Calculated properties

BaMgIrGa2 (P4/mmm), 193Ir Mössbauer spectrum by r2SCAN -> iridium isomer shift referenced to metallic iridium 0.37 mm/s
Zr3Co8Ir (R3m), 193Ir Mössbauer spectrum by r2SCAN -> iridium isomer shift referenced to metallic iridium 0.32 mm/s
GdIr2B2 (Fddd), 193Ir Mössbauer spectrum by r2SCAN -> iridium isomer shift referenced to metallic iridium 1.01 mm/s
La4IrZn3 (P4/mmm), 193Ir Mössbauer spectrum by r2SCAN -> iridium isomer shift referenced to metallic iridium 2.18 mm/s
YNiIrSi2 (I-4m2), 193Ir Mössbauer spectrum by r2SCAN -> iridium isomer shift referenced to metallic iridium 0.44 mm/s
UIrB3 (P63/mmc), 193Ir Mössbauer spectrum by r2SCAN -> iridium isomer shift referenced to metallic iridium 0.16 mm/s
La2RhIrGa (P4/nmm), 193Ir Mössbauer spectrum by r2SCAN -> iridium isomer shift referenced to metallic iridium 3.48 mm/s
Y4Fe3IrSi4 (P-4m2), 193Ir Mössbauer spectrum by r2SCAN -> iridium isomer shift referenced to metallic iridium 0.72 mm/s
Zr3Ir2In3 (P-62m), 193Ir Mössbauer spectrum by r2SCAN -> iridium isomer shift referenced to metallic iridium 1.60 mm/s